formula & space group & system & method & result \\
\hline
YCu$_3$S$_3$ & R$\bar{3}$ & - & r2SCAN meta-GGA & stiffness matrix element C$_{11}$ 145 GPa; stiffness matrix element C$_{12}$ 56.1 GPa; stiffness matrix element C$_{13}$ 49.3 GPa; stiffness matrix element C$_{33}$ 154 GPa; stiffness matrix element C$_{44}$ 30.1 GPa; stiffness matrix element C$_{14}$ 1.2 GPa \\
PtCu$_4$Au & Immm & - & r2SCAN meta-GGA & interband contribution to ε$_2$ at 0.5 eV 14; interband contribution to ε$_2$ at 0.75 eV 24; interband contribution to ε$_2$ at 1 eV 23; interband contribution to ε$_2$ at 1.25 eV 25; interband contribution to ε$_2$ at 1.5 eV 29; interband contribution to ε$_2$ at 2 eV 22 \\
Ba$_2$CaAs$_2$ & P2$_1$/c & - & r2SCAN+rVV10 & number of 5p electrons per barium atom in filled states 6.0; barium 5p band centre (filled states only, valence band top at zero) -13.07 eV; number of 4s electrons per arsenic atom in filled states 1.8; arsenic 4s band centre (filled states only, valence band top at zero) -8.80 eV; number of 4p electrons per arsenic atom in filled states 5.0; arsenic 4p band centre (filled states only, valence band top at zero) -0.77 eV \\
LuCu3Fe4O12 & Im-3 & - & r2SCAN+U & rigidity modulus 100 GPa; Young's modulus E 260 GPa; transverse contraction ratio 0.30; ρ$_{calc}$ 6.53 g/cm3; incompressibility K 213 GPa; universal anisotropic index 0.00 \\
Bi2(SeO3)2(SeO4) & C2/c & Se vacancy, site 8f at 0.13 0.43 0.47 & DD-RSH-CAM & E(2+/+) - E$_{VBM}$ 0.31 eV; E$_{CBM}$ - E(2+/+) 5.97 eV \\
NbAuAl & P6$_3$/mmc & - & r2SCAN meta-GGA & DOS(E$_F$) (with SOC) 0.54 per eV per atom \\
Mn$_4$FeCo$_3$ & Immm & - & r2SCAN meta-GGA & stiffness matrix element C$_{44}$ 64.9 GPa; stiffness matrix element C$_{55}$ 134 GPa; stiffness matrix element C$_{66}$ 127 GPa \\
paracelsian (barium aluminosilicate) & - & - & HSE06 hybrid DFT & theoretical E$_g$^dir 6.71 eV; theoretical SOC-corrected band gap 6.70 eV \\